[PET-OMat-S (machine-learned potential)] K2Na2SeTe (space group P4mm): unit cell volume (6 atoms) = 196.9 Å³
[r2SCAN] CaRu2BSn2 (space group P4/mmm): unit cell volume (Z = 1) = 110.4 Å³
[r²SCAN+rVV10] Li5AgS3 (space group Imm2): unit cell volume (18 atoms) = 287.1 Å³, volume per atom = 15.95 Å³
[r2SCAN] Li2(OH)At (space group Pnma): unit cell volume (Z = 4) = 404.4 Å³
[vdW-DF3-opt2] KIrCdH6 (space group R3m): unit cell volume (hexagonal axes, 27 atoms) = 344.5 Å³
[r2SCAN] SrAg2SnS3Se (space group P2): unit cell volume = 397.9 Å³, number of atoms in the cell = 16
[r2SCAN] YAgSb2 (space group P4/nmm): unit cell volume = 196.9 Å³, number of formula units Z = 2
[r²SCAN+rVV10] In3Al2BiSb4 (space group R3m): unit cell volume (hexagonal axes, 30 atoms) = 987.9 Å³, volume per atom = 32.93 Å³